[r²SCAN] AgDySi (P6̄2m) (remark: only rough, in a semimetal): ratio of the second-greatest to the greatest of the three principal plasma energies = 0.57
[r²SCAN] D019 WIr3 (P63/mmc): ratio of the second-greatest to the greatest of the three principal plasma energies = 0.87, share of sunlight that a flat surface absorbs = 40 %, transmittance of daylight through a film 200 nm thick = 0.00 %, plasmonic quality −ε1/ε2 at 555 nm = 0.00, reflectance at 555 nm = 57 %, contrast of the reflectance between polarisations at 555 nm = 11 points